Rb2CaZn2S4 (space group C2/m) by r²SCAN => computed largest energy gap near the Fermi level 2.918 eV, computed energy separation between the highest filled and lowest empty states 2.918 eV
TeSe2, sheet by LDA => computed largest energy gap near the Fermi level 0.401 eV, computed energy separation between the highest filled and lowest empty states 0.401 eV